Simulation summary

r2SCAN predicts that HfZrCS [P63mc] has a zz component of the Hf electric-field-gradient tensor in its principal axis system of 3.57 ×10²¹ V/m², a quadrupole asymmetry parameter for hafnium of 0.00, an absolute value of eQV_zz/h at the hafnium nucleus of 291 MHz, a frequency of the uppermost Hf NQR line of 62.4 MHz, a zz component of the Zr electric-field-gradient tensor in its principal axis system of 0.68 ×10²¹ V/m² and a quadrupole asymmetry parameter for zirconium of 0.00.

r2SCAN gives Sc8CS3 [R-3m] a zz component of the C electric-field-gradient tensor in its principal axis system of 0.17 ×10²¹ V/m², a quadrupole asymmetry parameter for carbon of 0.00, a zz component of the S electric-field-gradient tensor in its principal axis system of 1.72 ×10²¹ V/m², a quadrupole asymmetry parameter for sulfur of 0.86, an absolute value of eQV_zz/h at the sulfur nucleus of 2.88 MHz and a frequency of the uppermost S NQR line of 1.61 MHz.

r2SCAN predicts that Ti6SiAs2 [P-62m] has a zz component of the Si electric-field-gradient tensor in its principal axis system of -2.50 ×10²¹ V/m², a quadrupole asymmetry parameter for silicon of 0.00, a zz component of the As electric-field-gradient tensor in its principal axis system of 3.03 ×10²¹ V/m², a quadrupole asymmetry parameter for arsenic of 0.00, an absolute value of eQV_zz/h at the arsenic nucleus of 22.8 MHz and a frequency of the uppermost As NQR line of 11.4 MHz.

r2SCAN gives NbRu2Zn [P4/mmm] a zz component of the Nb electric-field-gradient tensor in its principal axis system of -2.27 ×10²¹ V/m², a quadrupole asymmetry parameter for niobium of 0.00, an absolute value of eQV_zz/h at the niobium nucleus of 17.6 MHz, a frequency of the uppermost Nb NQR line of 2.93 MHz, a zz component of the Ru electric-field-gradient tensor in its principal axis system of -7.65 ×10²¹ V/m² and a quadrupole asymmetry parameter for ruthenium of 0.11.

r2SCAN+rVV10 predicts that CsLi2AcBi2 [P-3m1] has a zz component of the Cs electric-field-gradient tensor in its principal axis system of -8.47 ×10²¹ V/m², a quadrupole asymmetry parameter for cesium of 0.00, an absolute value of eQV_zz/h at the cesium nucleus of 0.703 MHz, a frequency of the uppermost Cs NQR line of 0.151 MHz, a zz component of the Li electric-field-gradient tensor in its principal axis system of 0.22 ×10²¹ V/m² and a quadrupole asymmetry parameter for lithium of 0.00.

r2SCAN gives YPd4CuSn2 [R-3m] a zz component of the Y electric-field-gradient tensor in its principal axis system of -2.99 ×10²¹ V/m², a quadrupole asymmetry parameter for yttrium of 0.00, a zz component of the Cu electric-field-gradient tensor in its principal axis system of -0.24 ×10²¹ V/m², a quadrupole asymmetry parameter for copper of 0.00, an absolute value of eQV_zz/h at the copper nucleus of 1.26 MHz and a frequency of the uppermost Cu NQR line of 0.629 MHz.

r2SCAN predicts that Na2Rh2US6 [C2/m] has a zz component of the Na electric-field-gradient tensor in its principal axis system of -0.78 ×10²¹ V/m², a quadrupole asymmetry parameter for sodium of 0.30, an absolute value of eQV_zz/h at the sodium nucleus of 1.95 MHz, a frequency of the uppermost Na NQR line of 0.990 MHz, a zz component of the Rh electric-field-gradient tensor in its principal axis system of -0.96 ×10²¹ V/m² and a quadrupole asymmetry parameter for rhodium of 0.25.

r2SCAN predicts that Sc2GeSe [Pmmn] has a zz component of the Ge electric-field-gradient tensor in its principal axis system of -1.87 ×10²¹ V/m², a quadrupole asymmetry parameter for germanium of 0.69, an absolute value of eQV_zz/h at the germanium nucleus of 8.88 MHz, a frequency of the uppermost Ge NQR line of 1.42 MHz, a zz component of the Se electric-field-gradient tensor in its principal axis system of -0.93 ×10²¹ V/m² and a quadrupole asymmetry parameter for selenium of 0.25.

r2SCAN gives Mg2Pd4In3 [P-3m1] a zz component of the Mg electric-field-gradient tensor in its principal axis system of 0.52 ×10²¹ V/m², a quadrupole asymmetry parameter for magnesium of 0.00, an absolute value of eQV_zz/h at the magnesium nucleus of 2.49 MHz and a frequency of the uppermost Mg NQR line of 0.747 MHz.

r2SCAN+U gives Na2FeO4 [Cmcm] a zz component of the Fe electric-field-gradient tensor in its principal axis system of -0.93 ×10²¹ V/m² and a quadrupole asymmetry parameter for iron of 0.01.

r2SCAN gives MoGaGe [P3_212] a zz component of the Mo electric-field-gradient tensor in its principal axis system of -3.91 ×10²¹ V/m², a quadrupole asymmetry parameter for molybdenum of 0.22, an absolute value of eQV_zz/h at the molybdenum nucleus of 2.08 MHz, a frequency of the uppermost Mo NQR line of 0.618 MHz, a zz component of the Ga electric-field-gradient tensor in its principal axis system of -6.81 ×10²¹ V/m² and a quadrupole asymmetry parameter for gallium of 0.32.

r2SCAN+rVV10 predicts that CaLa2BiN [P4/mmm] has a zz component of the Ca electric-field-gradient tensor in its principal axis system of -7.31 ×10²¹ V/m², a quadrupole asymmetry parameter for calcium of 0.00, an absolute value of eQV_zz/h at the calcium nucleus of 7.21 MHz, a frequency of the uppermost Ca NQR line of 1.54 MHz, a zz component of the La electric-field-gradient tensor in its principal axis system of -31.1 ×10²¹ V/m² and a quadrupole asymmetry parameter for lanthanum of 0.06.

r2SCAN+U predicts that Rb3Cu2HgF9 [C2] has a zz component of the Cu electric-field-gradient tensor in its principal axis system of -23.6 ×10²¹ V/m², a quadrupole asymmetry parameter for copper of 0.54, an absolute value of eQV_zz/h at the copper nucleus of 125 MHz and a frequency of the uppermost Cu NQR line of 65.7 MHz.

r2SCAN gives SrAgAuZn2 [Imm2] a zz component of the Sr electric-field-gradient tensor in its principal axis system of 2.61 ×10²¹ V/m², a quadrupole asymmetry parameter for strontium of 0.57, an absolute value of eQV_zz/h at the strontium nucleus of 19.3 MHz, a frequency of the uppermost Sr NQR line of 3.13 MHz, a zz component of the Ag electric-field-gradient tensor in its principal axis system of -2.64 ×10²¹ V/m² and a quadrupole asymmetry parameter for silver of 0.36.

r2SCAN predicts that CsBe2P3O10 [C2/c] has a zz component of the Cs electric-field-gradient tensor in its principal axis system of -5.25 ×10²¹ V/m², a quadrupole asymmetry parameter for cesium of 0.75, an absolute value of eQV_zz/h at the cesium nucleus of 0.435 MHz, a frequency of the uppermost Cs NQR line of 0.088 MHz, a zz component of the Be electric-field-gradient tensor in its principal axis system of 0.166 ×10²¹ V/m² and a quadrupole asymmetry parameter for beryllium of 0.53.

r2SCAN predicts that Fe2CoPt [P4/mmm] has a zz component of the Fe electric-field-gradient tensor in its principal axis system of 0.68 ×10²¹ V/m², a quadrupole asymmetry parameter for iron of 0.00 and a quadrupole asymmetry parameter for cobalt of 0.00.